{"formula": "tetragonal B5N4As", "sg": "I-4, #82", "xc": "PBEsol", "heat capacity C_p at 300 K [J/(mol K)]": 112.5, "third-law entropy at 298.15 K [J/(mol K)]": 60.56, "direction-averaged n(0)": 2.470, "refractive index difference n_e − n_o": -0.023}
{"formula": "rhombohedral stannous telluride (SnTe)", "sg": "R3m, #160", "xc": "PBEsol", "heat capacity C_p at 300 K [J/(mol K)]": 50.64, "third-law entropy at 298.15 K [J/(mol K)]": 100.16, "observed": "SnTe (Fm-3m): heat capacity = 12.422 cal/(mol K) (298 K), standard entropy = 98.7 J/(mol K) (298 K)"}
{"formula": "rhombohedral magnesium metasilicate (MgSiO3)", "sg": "R32, #155", "xc": "PBEsol", "heat capacity C_p at 300 K [J/(mol K)]": 81.00, "third-law entropy at 298.15 K [J/(mol K)]": 54.50, "direction-averaged n(0)": 1.806, "refractive index difference n_e − n_o": 0.010, "observed": "MgSiO3 (clinoenstatite): refractive index = 1.66 (at 589 nm, single listed index); MgSiO3 (enstatite (orthorhombic), Pbca): standard entropy = 66.17 J/(mol K) (298.15 K); MgSiO3 (enstatite, Pbca): heat capacity = 81.95 J/(mol K) (298 K), size of the birefringence = 0.01 (at 589 nm)"}
{"formula": "cubic InPtZr", "sg": "F-43m, #216", "xc": "r2SCAN", "remark": "doubtful: the average over energy may be far from the value at the Fermi level itself, and can even change the other way", "heat capacity C_p at 300 K [J/(mol K)]": 76.35, "third-law entropy at 298.15 K [J/(mol K)]": 122.49}
{"formula": "tetragonal Ru2TiGe", "sg": "P4/mmm, #123", "xc": "r2SCAN", "remark": "doubtful: the result may have an error that comes from the set-up or the analysis", "heat capacity C_p at 300 K [J/(mol K)]": 92.92, "third-law entropy at 298.15 K [J/(mol K)]": 109.72}
{"formula": "Ba3S2Se", "sg": "P-3m1", "xc": "PBEsol", "heat capacity C_p at 300 K [J/(mol K)]": 147.54, "third-law entropy at 298.15 K [J/(mol K)]": 250.02, "direction-averaged n(0)": 2.276, "refractive index difference n_e − n_o": -0.003}
{"formula": "trigonal Sr2BaO3", "sg": "P-3m1, #164", "xc": "PBEsol", "heat capacity C_p at 300 K [J/(mol K)]": 140.04, "third-law entropy at 298.15 K [J/(mol K)]": 183.30, "direction-averaged n(0)": 2.015, "refractive index difference n_e − n_o": -0.002}
{"formula": "rock-salt ScAs", "sg": "Fm-3m", "xc": "PBEsol", "remark": "doubtful: differences from other cells or methods may come from unequal k-meshes, smearings or other settings", "heat capacity C_p at 300 K [J/(mol K)]": 46.94, "third-law entropy at 298.15 K [J/(mol K)]": 58.56}
{"formula": "trigonal ScAgS2", "sg": "P3m1, #156", "xc": "PBEsol", "remark": "doubtful: the result may have an error that comes from the set-up or the analysis", "heat capacity C_p at 300 K [J/(mol K)]": 92.68}
{"formula": "trigonal Ti2CN4", "sg": "P-3m1, #164", "xc": "PBEsol", "heat capacity C_p at 300 K [J/(mol K)]": 117.46, "third-law entropy at 298.15 K [J/(mol K)]": 106.68, "direction-averaged n(0)": 3.228}
{"formula": "cubic TiBe", "sg": "Pm-3m, #221", "xc": "PBEsol", "remark": "doubtful: differences from other cells or methods may come from unequal k-meshes, smearings or other settings", "heat capacity C_p at 300 K [J/(mol K)]": 39.14, "third-law entropy at 298.15 K [J/(mol K)]": 37.36}
{"formula": "trigonal Hf2CN4", "sg": "P-3m1, #164", "xc": "PBEsol", "heat capacity C_p at 300 K [J/(mol K)]": 120.68, "third-law entropy at 298.15 K [J/(mol K)]": 130.97, "direction-averaged n(0)": 2.557, "refractive index difference n_e − n_o": 0.385}
{"formula": "tetragonal InYN2", "sg": "I41/amd, #141", "xc": "PBEsol", "heat capacity C_p at 300 K [J/(mol K)]": 85.28, "third-law entropy at 298.15 K [J/(mol K)]": 94.24, "direction-averaged n(0)": 3.063}
{"formula": "cubic magnesium silver antimonide (MgAgSb)", "sg": "F-43m, #216", "xc": "PBEsol", "heat capacity C_p at 300 K [J/(mol K)]": 74.31, "third-law entropy at 298.15 K [J/(mol K)]": 118.11}